KNa(BH4)2 (space group R-3m, no. 166)
functional: hybrid DFT (HSE06)
calculated band-gap energy: 7.2 eV

InGa2N3 (space group P3m1, no. 156), uniaxial strain ε = +2.4% along [1-100]
functional: HSE06@PBE
calculated band-gap energy: 1.4 eV

SnCO4 (space group I-4, no. 82)
functional: PBE0@PBE
calculated band-gap energy: 5.1 eV

Na2PbTeO6 (space group R-3, no. 148)
functional: hybrid DFT (HSE06)
calculated band-gap energy: 2.0 eV